Calculated properties

In$_3$Ir$_2$Sr (space group Cmcm) was studied in DFT-r2SCAN, where its ρλ product along the least favorable axis equals 31.6 ×10⁻¹⁶ Ω m².
Na2YbMoO4(PO4) (space group Ibca) was studied in DFT-r2SCAN, where its Yb 5d electron count per atom (filled states) equals 1.2, its occupied Yb 5d band centre relative to the VBM equals -3.44 eV, its Yb 4f electron count per atom (filled states) equals 13, its occupied Yb 4f band centre relative to the VBM equals -1.21 eV, its Mo 4d electron count per atom (filled states) equals 3.4 and its occupied Mo 4d band centre relative to the VBM equals -3.70 eV.
Mn$_6$PdFe$_2$ (space group C2/m) was studied in DFT-PBEsol (remark: not the ground state; doubtful), where its magnetization M equals 0.18 μ_B/atom.
Within r²SCAN+U, AlNiFrF$_6$ (space group Imma) (at a temperature of 600 K) is found to have a lattice component of thermal conductivity (κ$_l$) of 1.4 W/(m·K), an isotope-pure lattice thermal conductivity (LTC) of 1.4 W/(m·K), a κ$_L$ at 100 nm grain size of 1.3 W/(m·K), a lattice component of thermal diffusivity of 0.51 mm²/s, a heat capacity at constant volume (C$_v$) of 2.72 MJ/(m³ K) and a C$_v$-weighted anharmonic phonon linewidth as % of frequency of 5.9.